First-principles data

Formula & Space group & Theory & Electronic heat capacity coefficient γ [mJ/(mol K²)] \\
\hline
KNi$_{2}$SeTe & Cmcm & PBEsol+DMFT & 15.725 \\
PrTiGe & P4/nmm & PBEsol+DMFT & 12.525 \\